Calculated properties

Crystal	Space group	Functional	Remark	Result
orthorhombic BaGe₂	Pnma, no. 62	DFT-HSE06	-	volume of the conventional unit cell 733.9 Å³; number of atoms in the cell 24; volume per atom 30.58 Å³
LiNO2	Imm2	DFT-PBEsol	-	volume of the conventional unit cell (8 atoms) 80.55 Å³; volume per atom 10.07 Å³
tetragonal BCoH₄Pd₁₄Tl₅	P4/m, no. 83	DFT-r2SCAN	-	volume of the conventional unit cell 344.5 Å³; number of formula units Z 1
monoclinic Al₃BN₄	Pm, no. 6	DFT-PBE	-	volume of the conventional unit cell 75.51 Å³; number of atoms in the cell 8
tetragonal Au₂TiZn	P4/mmm, no. 123	OFR2	-	volume of the conventional unit cell (4 atoms) 63.72 Å³
triclinic Ga₄N₁₆Sb₃TaZn₈	P1, no. 1	DFT-r2SCAN	-	volume of the conventional unit cell 398.1 Å³; number of formula units Z 1
hexagonal Ge₂V	P6₂22, no. 180	DFT-HSE06	-	volume of the conventional unit cell 127.6 Å³; number of atoms in the cell 9; volume per atom 14.18 Å³
low cristobalite (O₂Si)	-	Vashishta (force field)	-	volume of the conventional unit cell 162.5 Å³; number of atoms in the cell 12
1T-NbS₂	-	rVV10	-	volume of the conventional unit cell (3 atoms) 59.79 Å³
Sr2Ag2PAs	Amm2	DFT-r2SCAN	-	volume of the conventional unit cell (12 atoms) 289.5 Å³
monoclinic SSe₃SnTi	Cm, no. 8	r²SCAN+D3(BJ)	-	volume of the conventional unit cell (Z = 2) 286.5 Å³; volume per atom 23.87 Å³
BaPt3Ga4	P4/mmm	N12	-	volume of the conventional unit cell 156.0 Å³; number of formula units Z 1; volume per atom 19.49 Å³
monoclinic C₉H₁₄N₄O₃	Pc, no. 7	r²SCAN+rVV10	-	volume of the conventional unit cell (60 atoms) 508.2 Å³
tetragonal CSSc₂	I4̄2d, no. 122	DFT (LDA)	-	volume of the conventional unit cell 258.8 Å³; number of formula units Z 4
trigonal GeInTe₃	P3̄1m, no. 162	r²SCAN+rVV10	-	volume of the conventional unit cell 319.0 Å³; number of formula units Z 2
tetragonal CuLa₄Mn₃O₄P₃Te	P4/nmm, no. 129	DFT-r2SCAN	-	volume of the conventional unit cell 603.8 Å³; number of atoms in the cell 32; volume per atom 18.87 Å³
trigonal C₃Cr₂Nb	P3̄m1, no. 164	SevenNet-0 (machine-learned potential)	-	volume of the conventional unit cell (Z = 1) 56.61 Å³
trigonal Al₂As₃Bi₃Ga₄	P3m1, no. 156	SevenNet-0 (machine-learned potential)	-	volume of the conventional unit cell 337.7 Å³; number of formula units Z 1
InAl4N5	Imm2	DFT (LDA)	-	volume of the conventional unit cell 220.8 Å³; number of formula units Z 2
tetragonal BaClMgP	P4/nmm, no. 129	RPBE	-	volume of the conventional unit cell (Z = 2) 232.3 Å³
tetragonal CdPt₃Sb₄Sr₂	P4̄m2, no. 115	PET-OMat-S (machine-learned potential)	-	volume of the conventional unit cell 249.0 Å³; number of atoms in the cell 10; volume per atom 24.90 Å³
cubic InNi₂Ti	Fm3̄m, no. 225	RPBE	-	volume of the conventional unit cell 236.5 Å³; number of atoms in the cell 16; volume per atom 14.78 Å³
orthorhombic Al₄AuCu	Cmme, no. 67	PET-OMat-S (machine-learned potential)	-	volume of the conventional unit cell 394.2 Å³; number of atoms in the cell 24; volume per atom 16.42 Å³
rhombohedral AlCuF₆	R3̄, no. 148	SevenNet-l3i5 (machine-learned potential)	-	volume of the conventional unit cell (hexagonal axes) 275.7 Å³; number of formula units Z 3; volume per atom 11.49 Å³
monoclinic Ag₇Pt	C2/m, no. 12	DFT-r2SCAN	-	volume of the conventional unit cell (16 atoms) 271.1 Å³
Cu2PdGeO5	P-1	r²SCAN+U	-	volume of the conventional unit cell 764.6 Å³; number of formula units Z 8
rhombohedral MoN₅V₄	R3̄m, no. 166	GFN1-xTB (tight binding)	doubtful: it relaxed to a cell whose proportions differ from the given one's by over 8%	volume of the conventional unit cell (hexagonal axes, Z = 3) 247.3 Å³
tetragonal NNbZr	P4/nmm, no. 129	PET-OMat-S (machine-learned potential)	-	volume of the conventional unit cell 87.60 Å³; number of atoms in the cell 6
monoclinic Bi₂CaOS₃	Cm, no. 8	DFT-HSE06	-	volume of the conventional unit cell (Z = 2) 351.2 Å³
orthorhombic Ga₂Nb₃Ta	Amm2, no. 38	DFT-r2SCAN	-	volume of the conventional unit cell (12 atoms) 205.0 Å³
monoclinic Ba₄S₁₂SnTe₃	Pm, no. 6	DFT-PBEsol	-	volume of the conventional unit cell 519.9 Å³; number of formula units Z 1
MnS	P63/mmc	DFT-r2SCAN	-	volume of the conventional unit cell (Z = 2) 68.08 Å³